Within r²SCAN+U, CrNpO4(OH)2 (P-1) is found to have a Cr local moment of 2.35 Bohr magnetons and a Np local moment of 0.28 Bohr magnetons.
ScPSe2S2 (P-1) was studied in r²SCAN+rVV10, where its ratio of bulk to shear moduli (K/G) equals 1.54, its speed of sound (longitudinal) equals 3.39 km/s, its vt equals 2.00 km/s, its average speed of sound equals 2.21 km/s, its Debye temperature TD equals 228 K and its minimum lattice thermal conductivity equals 0.49 W m⁻¹ K⁻¹.
Within r2SCAN, CaCu5In (R-3m) is found to have a formation energy per atom of -0.2 eV per atom.
Sr2Ta2O7 (Cmcm) was studied in r2SCAN, where its formation energy per atom equals -3.3 eV per atom.